Computed values

Within PET-MAD-S 1.6 (machine-learned potential), Nb4N5 (I4/m) (+0.8% biaxial strain in the (001) plane) (remark: without LO-TO splitting) is found to have a maximum zone-center phonon frequency (no LO-TO splitting) of 588 cm^-1.
the Ti<sub>8</sub>C<sub>5</sub>(0001)/rhombohedral MoS<sub>2</sub>(0001) interface was studied in r²SCAN+rVV10 (remark: this method failed a lab check: work of separation), where its work of separation per unit area equals 3.29 J m-2.
Within r2SCAN, cubic perovskite cesium cadmium fluoride (Pm-3m) is found to have a density-of-states mass of conduction electrons of 0.43 m_e, a N<sub>C</sub> (300 K) of 7e+18 cm⁻³, an energy difference between the first and second conduction bands of 3.87 eV, an effective mass of holes of 1.1 m_e, a m<sub>dh</sub>* of 7.0 m_e and an effective density of states at the valence band edge at 300 K of 4.7e+20 cm⁻³.
Sc<sub>2</sub>Zn<sub>3</sub>Al (Cm) was studied in PBEsol (remark: without LO-TO splitting), where its maximum zone-center phonon frequency (no LO-TO splitting) equals 331 cm^-1.
Within r²SCAN+rVV10 shifted to the HSE06 gap, RbZnRuCl<sub>6</sub> (P312) is found to have a refractive index extrapolated to infinite wavelength of 1.84, an optical dielectric constant of 3.38, a refractive index at 589 nm of 2.13, a Δn (long-wavelength limit) of 0.077, a Δn at 589 nm of 0.412 and an energy at which direct absorption first reaches 1 per micrometre of 2.08 eV.
Within r2SCAN, the (001) surface plane of Mn<sub>3</sub>FeCo<sub>4</sub> (P4/mmm) (outermost layer Co, subsurface Fe) is found to have a work function of 4.02 eV.
Zr<sub>2</sub>MnNi<sub>2</sub> (Immm) was studied in r2SCAN, where its enthalpy of formation equals -0.34 eV/atom.
TmCd<sub>3</sub> (Cmcm) was studied in r2SCAN, where its number of 5d electrons per thulium atom in filled states equals 2.8, its band center ε_5d − E<sub>F</sub> of occupied Tm states equals -1.75 eV, its number of 4d electrons per cadmium atom in filled states equals 10 and its band center ε_4d − E<sub>F</sub> of occupied Cd states equals -9.16 eV.